First-principles data

With r2SCAN, we obtain for the Mössbauer hyperfine parameters of 121Sb in V4MoSb4 (space group I4/m) an isomer shift against InSb (Sb) of 0.20 mm/s, a quadrupole coupling (Sb) of 6.72 mm/s, a field gradient Vzz (Sb) of -15.3 ×10²¹ V/m² and a field gradient's asymmetry (Sb) of 0.25.
With AM05, we obtain for PbVO3Cl (space group Pnma) a volume of 16.6 Å³/atom.
With r2SCAN, we obtain for diamond (110) contacted by TiAl2 an interface energy of 3.08 J/m².
Calculations on PdZrF6 (space group Fm-3m) with r2SCAN yield a nearest neighbours (Zr–F) of 2.01 Å and a nearest neighbours (Pd–F) of 2.16 Å.